Computed values

Compound, Space group, System, Method, Remark, Result
Sc2ZrCu4Si4, Immm, -, DFT (r2SCAN), -, average Sc Bader charge 1.56 e; average Zr Bader charge 1.54 e; average Cu Bader charge -0.39 e; average Si Bader charge -0.77 e
Pt2HfO6, P-31m, -, DFT (r2SCAN), -, main component Vzz of the EFG tensor at Hf -0.83 ×10²¹ V/m²; Hf-site field-gradient asymmetry parameter 0.00; magnitude of CQ(Hf) 67.5 MHz; highest zero-field quadrupole resonance frequency of the Hf nuclei 14.5 MHz; main component Vzz of the EFG tensor at O -14.0 ×10²¹ V/m²; O-site field-gradient asymmetry parameter 0.26
(10-10) BaCa2Se3 surface, P-3m1, "top layer half a layer of BaSe, then CaSe, from the bulk band edges", r2SCAN+rVV10, -, surface ionization potential (IP) 4.4 eV
Ca2Rh3As, R-3m, -1% (0001) biaxial strain, PET-OMAD-S (machine-learned potential), -, volume per atom 17 Å³ per atom
LaScZr2P4, P2/m, 1 + 1 superlattice, SG4, -, volume per atom 20 Å³ per atom
YZrIn2, P4/mmm, -, DFT (r2SCAN), -, reflectance (λ = 450 nm) 47 %; reflectance (λ = 550 nm) 48 %; reflectance (λ = 633 nm) 50 %; reflectance (λ = 650 nm) 50 %
Bi3Te2Se, P-3m1, -, r2SCAN+rVV10, -, C11 75.8 GPa; C12 22.8 GPa; C13 23.0 GPa; C33 34.5 GPa; C44 23.8 GPa; C14 13.1 GPa
PtSeO4, Cmcm, at p = 7.5 GPa, PET-OMat-S (machine-learned potential), -, volume per atom 12 Å³ per atom
SrVO2(SeO3)F, Pbca, "N on O's site, site 8c at 0.23 0.04 0.06", r2SCAN with HSE06 band edges, further charges may be stable, "ZPL energy for electron capture by the 0 charge state 2.32 eV; structural relaxation energy after a defect of charge 0 captures an electron 1.07 eV; average vibrational quantum for electron capture by a centre of charge 0 54 meV; lower-bound estimate of the Huang–Rhys parameter S for electron trapping in charge state 0 19.7; classical energy barrier to non-radiative electron capture by the defect in charge state 0 0.36 eV; Eem (radiative e⁻ capture, initial charge 0) 1.25 eV"
tetragonal PZT 50/50 (100) [perovskite (110)] with a cubic FeCo(110) overlayer, -, -, r2SCAN+rVV10, -, smallest cross-interface atomic separation 2.00 angstrom
DyRh5Si3, P63/m, -, DFT (r2SCAN), 4f levels left out, calculated energy gap 0.0 eV
CaCd2ZnS4, R3m, lattice parameters set to CaCd2ZnSe4 values, PET-MAD-S 1.6 (machine-learned potential), -, min. optical phonon freq. at Γ (imag. as negative) 32.64 cm⁻¹